DFT results

Crystal & Symmetry & Case & Functional & Remark & Result \\
\hline
rhombohedral Ba2Rh2Zn & R-3m & - & HSEsol & doubtful & density of states within about 0.2 eV of the Fermi level 0.433 states/eV per atom \\
trigonal PtSeTe & P-3m1 & -2.25% [1-100] uniaxial strain & rVV10 & - & density of states within about 0.2 eV of the Fermi level 0.420 states/eV per atom; energy relative to the unstrained cell 3.813 meV/atom; uniaxial stress, positive in tension -2.263 GPa \\
La2AuCuGe2 & P3m1 & - & AM05 & - & density of states within about 0.2 eV of the Fermi level 0.418 states/eV per atom \\
tetragonal LaPdGeP & P4/nmm & - & PBEsol & - & density of states within about 0.2 eV of the Fermi level 0.493 states/eV per atom; shear modulus (Hill average) 37.91 GPa; Young's modulus (Hill average) 99.68 GPa; elastic constant C11 132.1 GPa; elastic constant C12 77.89 GPa; elastic constant C13 56.20 GPa \\
tetragonal ZrPd5In4 & P4/mmm & - & optB88-vdW & - & density of states within about 0.2 eV of the Fermi level 0.420 states/eV per atom \\
tetragonal ordered PtIn0.2Al0.8 & P4/mmm & same cell size and shape as Rh5InAl4 & r2SCAN & - & density of states within about 0.2 eV of the Fermi level 0.285 states/eV per atom \\
trigonal CaMgCu2As2 & P-3m1 & same cell size and shape as CaMgCu2P2 & PBEsol+D3(BJ) & - & density of states within about 0.2 eV of the Fermi level 0.089 states/eV per atom \\
hexagonal BaAuSn & P6_3/mmc & (11-20) biaxial strain, ε = +1.5% & HSEsol & - & density of states within about 0.2 eV of the Fermi level 0.766 states/eV per atom; energy relative to the unstrained cell 1.278 meV/atom; mean in-plane stress, positive in tension 0.531 GPa \\
monoclinic Pd6CuAu & P2/m & - & PBEsol+SOC & - & density of states within about 0.2 eV of the Fermi level 1.487 states/eV per atom \\
rhombohedral NaRhF6 & R-3 & (0001) biaxial strain, ε = -0.5% & PBEsol & - & density of states within about 0.2 eV of the Fermi level 0.895 states/eV per atom; spin polarisation near the Fermi level -100 %; largest spin moment on one atom 1.190 μB; mean in-plane stress, positive in tension -0.050 GPa \\
tetragonal U2Pt2In & P4/mbm & - & LDA & not the ground state & density of states within about 0.2 eV of the Fermi level 2.693 states/eV per atom; spin polarisation near the Fermi level 68.86 %; largest spin moment on one atom 1.323 μB \\
VCuAl & I4mm & - & HSE03+SOC & - & density of states within about 0.2 eV of the Fermi level 0.422 states/eV per atom; mean Fermi velocity 4.209 10⁵ m/s \\
trigonal NbWSiC3 & P3m1 & (10-10) biaxial strain, ε = +1.6% & LDA & - & density of states within about 0.2 eV of the Fermi level 0.446 states/eV per atom; energy relative to the unstrained cell 8.402 meV/atom; mean in-plane stress, positive in tension 7.066 GPa \\
hexagonal Mg2RuIn & P6_3/mmc & - & WC & - & density of states within about 0.2 eV of the Fermi level 0.520 states/eV per atom \\
tetragonal CaSc4Zn5 (101) & P4/mmm & thickness t = 9.9 Å & r2SCAN & - & density of states within about 0.2 eV of the Fermi level 0.900 states/eV per atom \\
cubic TiPdNi4 & F-43m & +2.4% [001] uniaxial strain & vdW-DF2 & - & density of states within about 0.2 eV of the Fermi level 1.177 states/eV per atom; energy relative to the unstrained cell 3.635 meV/atom; uniaxial stress, positive in tension 3.727 GPa \\
CuTlO2 & R-3m & - & WC & - & density of states within about 0.2 eV of the Fermi level 0.676 states/eV per atom; mean Fermi velocity 1.516 10⁵ m/s \\
tetragonal Ba2RuPbS6 & P4/mmm & - & HSE06 & - & density of states within about 0.2 eV of the Fermi level 0.177 states/eV per atom; spin polarisation near the Fermi level -50.19 %; largest spin moment on one atom 2.176 μB \\
orthorhombic Sr2Fe3O5 & Cmmm & same cell size and shape as Sr2Cu3O5 & BEEF-vdW & - & density of states within about 0.2 eV of the Fermi level 0.566 states/eV per atom; spin polarisation near the Fermi level -73.51 %; largest spin moment on one atom 3.132 μB \\
tetragonal Mg5PdZn & P4/mmm & - & rev-vdW-DF2 & - & density of states within about 0.2 eV of the Fermi level 0.364 states/eV per atom \\
tetragonal ordered BaAg2In1.5Ga0.5 & P-4m2 & -0.5% [110] uniaxial strain & r2SCAN & - & density of states within about 0.2 eV of the Fermi level 0.642 states/eV per atom; energy relative to the unstrained cell 0.051 meV/atom; uniaxial stress, positive in tension -0.112 GPa \\
orthorhombic BaNiBi2 & Cmcm & - & LDA & - & density of states within about 0.2 eV of the Fermi level 0.397 states/eV per atom \\
rhombohedral PbGe8C & R3m & - & SCAN+rVV10 & doubtful & density of states within about 0.2 eV of the Fermi level 0.090 states/eV per atom \\
In3Te4 & R-3m & +6.75% shear strain between [11-20] and [0001] & r2SCAN+D3(BJ) & - & density of states within about 0.2 eV of the Fermi level 0.194 states/eV per atom; energy relative to the unstrained cell 4.476 meV/atom; shear stress 0.654 GPa \\